Computed values

Crystal	Space group	Functional	Result
tetragonal Mg$_3$ZnN$_2$O	P4/mmm, #123	PBEsol	CBM effective mass 0.46 m₀
orthorhombic La$_2$Y$_2$O$_4$TeSe	Amm2, #38	SevenNet-l3i5 (machine-learned potential)	atomic volume 20 Å^3/atom